Simulation summary

compound & symmetry & theory & result \\
\hline
Au2Ag2Ga & C2/c & PBEsol & unit-cell volume (Z = 4) 331.9 Å³ \\
InGaSe2 & R3m & PBE+D3(BJ) & volume of the conventional unit cell (hexagonal axes) 321.7 Å³; number of formula units Z 3; volume per atom 26.81 Å³ \\
InAlSb2 & P3m1 & PET-OMat-S (machine-learned potential) & unit cell volume 133.1 Å³; number of formula units Z 1 \\
YAgZrS4 & Imma & SCAN & cell volume 657.5 Å³; number of formula units Z 4; volume per atom 23.48 Å³ \\
ordered NiGe0.5Si0.5 & P21/c & r2SCAN & unit-cell volume (16 atoms) 201.5 Å³; volume per atom 12.59 Å³ \\
CsLuCr2O8 & P-3m1 & r2SCAN & unit cell volume 230.8 Å³; number of formula units Z 1 \\
TiPd2Zn3 & P4mm & PBEsol & cell volume 85.53 Å³; number of atoms in the cell 6 \\
TeSeO4 & Ima2 & r2SCAN+rVV10 & unit cell volume 363.6 Å³; number of formula units Z 4 \\
Ta2W2Mo & I4mm & PET-MAD-S 1.6 (machine-learned potential) & cell volume (10 atoms) 166.3 Å³ \\
Ag3Cd & P63/mmc & MACE-MPA-0 (machine-learned potential) & cell volume V (8 atoms) 150.0 Å³ \\
ZnHfO3 & R3c & PBEsol & unit cell volume (hexagonal axes, Z = 6) 342.5 Å³ \\
RuP4 & C2221 & r2SCAN & unit cell volume (20 atoms) 310.6 Å³ \\